Computed values

Formula	Symmetry	Theory	Remark	Total magnetic moment [μB per formula unit]
rhombohedral Ag4FeCo3O8 (silver iron cobalt oxide)	#166	r2SCAN meta-GGA	another spin order may be lower	4.99
cubic K-Pd-Sn compound K4PdSn4	#216	r2SCAN meta-GGA	-	0.00
tetragonal Fe-Pt-Co compound Fe2Pt3Co3	#99	GGA-PBEsol	another spin order may be lower	11.59
cubic CaSiF6	#225	r²SCAN+rVV10	-	0.00